Calculated properties

monoclinic As3 Ga4 P1 [Pm, No. 6] / PBEsol / unit cell volume 175.8 Å³ / number of formula units Z 1
trigonal Al1 Ga5 N6 [P31m, No. 157] / r2SCAN / unit cell volume 134.5 Å³ / number of atoms in the cell 12
In5AlN3As3 [P31m] / r2SCAN / unit cell volume (Z = 1) 244.6 Å³ / volume per atom 20.38 Å³
CaCdIn4Se4S4 [F-43m] / r2SCAN+rVV10 / unit cell volume 1431 Å³ / number of formula units Z 4
monoclinic Ca1 Cd1 Nb4 O12 [C2/m, No. 12] / PBEsol / unit-cell volume (36 atoms) 462.5 Å³ / volume per atom 12.85 Å³
monoclinic Ba1 Ga8 Sc1 [C2/m, No. 12] / MACE-MPA-0 (machine-learned potential) / cell volume 418.3 Å³ / number of atoms in the cell 20 / volume per atom 20.91 Å³
InBAsSb [P3m1] / PW91 / volume of the unit cell 96.68 Å³ / number of atoms in the cell 4
orthorhombic Co1 Mn1 Ni1 Pt1 [Pmmm, No. 47] / PBEsol / volume of the unit cell (4 atoms) 47.70 Å³
In3AlSb4 [P-4m2] / r2SCAN / cell volume V 269.2 Å³ / number of atoms in the cell 8
hexagonal Al1 C4 Ru1 Ti6 [P6̄m2, No. 187] / r2SCAN / volume of the unit cell (12 atoms) 146.6 Å³ / volume per atom 12.22 Å³
tetragonal Ag1 Cu1 Sb1 [I4/mmm, No. 139] / PBEsol / cell volume 218.5 Å³ / number of atoms in the cell 12
cubic Co3 Sb1 [Pm3̄m, No. 221] / WC / cell volume 48.61 Å³ / number of atoms in the cell 4 / volume per atom 12.15 Å³
orthorhombic Co2 Fe1 Mn1 Ni8 [Fmm2, No. 42] / PBEsol / cell volume 507.6 Å³ / number of formula units Z 4 / volume per atom 10.58 Å³
orthorhombic Ba2 Cu1 Ga3 La2 [Pmm2, No. 25] / r2SCAN+rVV10 / unit cell volume 235.3 Å³ / number of formula units Z 1
monoclinic Al1 In1 K2 O4 [P2/m, No. 10] / vdW-DF-cx / unit-cell volume 103.6 Å³ / number of atoms in the cell 8 / volume per atom 12.95 Å³
orthorhombic Ag1 Al2 Co4 Cu1 [Cmmm, No. 65] / optB88-vdW / conventional cell volume 198.2 Å³ / number of atoms in the cell 16